Simulation summary

r2SCAN+U gives ZnNi2O4 (I4_1/a, no. 88) a mean Bader atomic volume of zinc of 10.5 Å3, a mean Bader atomic volume of nickel of 7.4 Å3 and a mean Bader atomic volume of oxygen of 10.9 Å3. r2SCAN+rVV10 gives CoH4C6O3 (P-1, no. 2) a mean Bader atomic volume of cobalt of 10.4 Å3, a mean Bader atomic volume of hydrogen of 6.3 Å3, a mean Bader atomic volume of carbon of 10.6 Å3 and a mean Bader atomic volume of oxygen of 19.9 Å3. r2SCAN predicts that Ho2Re3Si5 (P4/mnc, no. 128) has a mean Bader atomic volume of holmium of 15.2 Å3, a mean Bader atomic volume of rhenium of 19.5 Å3 and a mean Bader atomic volume of silicon of 15.0 Å3. r2SCAN gives Fr2GeB4O9 (C2, no. 5) a mean Bader atomic volume of francium of 40.1 Å3, a mean Bader atomic volume of germanium of 7.7 Å3, a mean Bader atomic volume of boron of 1.4 Å3 and a mean Bader atomic volume of oxygen of 15.9 Å3. r2SCAN gives Sc2CuAg3 (P4mm) a mean Bader atomic volume of scandium of 11.2 Å3, a mean Bader atomic volume of copper of 18.1 Å3 and a mean Bader atomic volume of silver of 21.8 Å3. r2SCAN+rVV10 predicts that NaPb2YBr8 (P2/m, no. 10) has a mean Bader atomic volume of sodium of 9.8 Å3, a mean Bader atomic volume of lead of 25.3 Å3, a mean Bader atomic volume of yttrium of 14.9 Å3 and a mean Bader atomic volume of bromine of 40.8 Å3. r2SCAN gives Ba3Sc2TaO9 (P-3m1, no. 164) a mean Bader atomic volume of barium of 22.0 Å3, a mean Bader atomic volume of scandium of 8.2 Å3, a mean Bader atomic volume of tantalum of 8.8 Å3 and a mean Bader atomic volume of oxygen of 13.5 Å3. r2SCAN+U predicts that Y2NiB4O10 (P21/c) has a mean Bader atomic volume of yttrium of 11.9 Å3, a mean Bader atomic volume of nickel of 8.8 Å3, a mean Bader atomic volume of boron of 1.2 Å3 and a mean Bader atomic volume of oxygen of 11.6 Å3. r2SCAN predicts that ZnTi4N3 (P6_3/mmc, no. 194) has a mean Bader atomic volume of zinc of 20.4 Å3, a mean Bader atomic volume of titanium of 8.9 Å3 and a mean Bader atomic volume of nitrogen of 11.2 Å3. r2SCAN+rVV10 predicts that RbCdP (P6_3/mmc, no. 194) has a mean Bader atomic volume of rubidium of 28.5 Å3, a mean Bader atomic volume of cadmium of 25.4 Å3 and a mean Bader atomic volume of phosphorus of 34.3 Å3. r2SCAN gives Nb2VB6 (P6/mmm, no. 191) a mean Bader atomic volume of niobium of 11.3 Å3, a mean Bader atomic volume of vanadium of 8.1 Å3 and a mean Bader atomic volume of boron of 8.0 Å3. r2SCAN gives Ca3Rh (Pnma, no. 62) a mean Bader atomic volume of calcium of 19.6 Å3 and a mean Bader atomic volume of rhodium of 59.5 Å3. r2SCAN predicts that LaAu4Ga2Al (R-3m, no. 166) has a mean Bader atomic volume of lanthanum of 21.9 Å3, a mean Bader atomic volume of gold of 24.2 Å3, a mean Bader atomic volume of gallium of 15.9 Å3 and a mean Bader atomic volume of aluminum of 6.3 Å3. r2SCAN gives FrTlF3 (Fm-3m, no. 225) a mean Bader atomic volume of francium of 40.8 Å3, a mean Bader atomic volume of thallium of 20.8 Å3 and a mean Bader atomic volume of fluorine of 16.7 Å3. r2SCAN+U predicts that Ba2Pb2YCu3O8 (P222_1, no. 17) has a mean Bader atomic volume of barium of 22.4 Å3, a mean Bader atomic volume of lead of 23.4 Å3, a mean Bader atomic volume of yttrium of 11.9 Å3, a mean Bader atomic volume of copper of 12.1 Å3 and a mean Bader atomic volume of oxygen of 13.2 Å3. r2SCAN gives TiCoRh4Zn2 (P4/mmm, no. 123) a mean Bader atomic volume of titanium of 8.9 Å3, a mean Bader atomic volume of cobalt of 10.6 Å3, a mean Bader atomic volume of rhodium of 16.7 Å3 and a mean Bader atomic volume of zinc of 10.8 Å3. r2SCAN+rVV10 gives Rb(NH3)2Br (C2/c) a mean Bader atomic volume of rubidium of 28.1 Å3, a mean Bader atomic volume of nitrogen of 19.6 Å3, a mean Bader atomic volume of hydrogen of 4.1 Å3 and a mean Bader atomic volume of bromine of 40.0 Å3. r2SCAN+rVV10 gives C18H12O14Yb2 (P-1, no. 2) a mean Bader atomic volume of ytterbium of 11.8 Å3, a mean Bader atomic volume of hydrogen of 4.6 Å3, a mean Bader atomic volume of carbon of 9.2 Å3 and a mean Bader atomic volume of oxygen of 15.5 Å3. r2SCAN gives SrPdGa3 (I4mm) a mean Bader atomic volume of strontium of 18.8 Å3, a mean Bader atomic volume of palladium of 23.9 Å3 and a mean Bader atomic volume of gallium of 19.8 Å3. r2SCAN predicts that V6IrSb (Pm-3, no. 200) has a mean Bader atomic volume of vanadium of 11.3 Å3, a mean Bader atomic volume of iridium of 23.1 Å3 and a mean Bader atomic volume of antimony of 22.3 Å3. r2SCAN gives CaCu3Al2 (Cmcm, no. 63) a mean Bader atomic volume of calcium of 14.8 Å3, a mean Bader atomic volume of copper of 22.2 Å3 and a mean Bader atomic volume of aluminum of 10.3 Å3. r2SCAN+rVV10 gives Rb2Sc2Sb2S (I4/mmm) a mean Bader atomic volume of rubidium of 31.7 Å3, a mean Bader atomic volume of scandium of 12.1 Å3, a mean Bader atomic volume of antimony of 53.7 Å3 and a mean Bader atomic volume of sulfur of 26.2 Å3. r2SCAN gives Y5MgAg6 (Immm, no. 71) a mean Bader atomic volume of yttrium of 16.9 Å3, a mean Bader atomic volume of magnesium of 7.9 Å3 and a mean Bader atomic volume of silver of 30.6 Å3. r2SCAN predicts that Ba2ThPoO6 (R-3, no. 148) has a mean Bader atomic volume of barium of 24.6 Å3, a mean Bader atomic volume of thorium of 17.6 Å3, a mean Bader atomic volume of polonium of 15.6 Å3 and a mean Bader atomic volume of oxygen of 15.7 Å3. r2SCAN+rVV10 gives Rb2KPaS4 (P2/m) a mean Bader atomic volume of rubidium of 29.3 Å3, a mean Bader atomic volume of potassium of 20.2 Å3, a mean Bader atomic volume of protactinium of 19.4 Å3 and a mean Bader atomic volume of sulfur of 35.2 Å3. r2SCAN+rVV10 predicts that C12H11ClO4S (P-1, no. 2) has a mean Bader atomic volume of carbon of 9.4 Å3, a mean Bader atomic volume of hydrogen of 6.1 Å3, a mean Bader atomic volume of oxygen of 16.0 Å3, a mean Bader atomic volume of sulfur of 16.1 Å3 and a mean Bader atomic volume of chlorine of 30.7 Å3. r2SCAN+rVV10 gives KAgZrTeSeS (P2_1/m, no. 11) a mean Bader atomic volume of potassium of 21.4 Å3, a mean Bader atomic volume of silver of 19.9 Å3, a mean Bader atomic volume of zirconium of 13.6 Å3, a mean Bader atomic volume of tellurium of 39.3 Å3, a mean Bader atomic volume of selenium of 33.1 Å3 and a mean Bader atomic volume of sulfur of 28.6 Å3. r2SCAN+U predicts that K3SrNi2F9 (P-3m1, no. 164) has a mean Bader atomic volume of potassium of 19.5 Å3, a mean Bader atomic volume of strontium of 16.5 Å3, a mean Bader atomic volume of nickel of 8.7 Å3 and a mean Bader atomic volume of fluorine of 15.1 Å3. r2SCAN predicts that Ca2Ag9Zn3 (C222, no. 21) has a mean Bader atomic volume of calcium of 13.8 Å3, a mean Bader atomic volume of silver of 20.9 Å3 and a mean Bader atomic volume of zinc of 15.1 Å3. r2SCAN predicts that Y8CO4N3 (R-3m, no. 166) has a mean Bader atomic volume of yttrium of 13.6 Å3, a mean Bader atomic volume of carbon of 17.9 Å3, a mean Bader atomic volume of oxygen of 14.3 Å3 and a mean Bader atomic volume of nitrogen of 15.8 Å3. r2SCAN gives Cu3SiS4 (Pmn21) a mean Bader atomic volume of copper of 13.2 Å3, a mean Bader atomic volume of silicon of 6.2 Å3 and a mean Bader atomic volume of sulfur of 23.4 Å3. r2SCAN gives Ag3Bi4S8 (C2/m, no. 12) a mean Bader atomic volume of silver of 18.9 Å3, a mean Bader atomic volume of bismuth of 21.2 Å3 and a mean Bader atomic volume of sulfur of 26.0 Å3.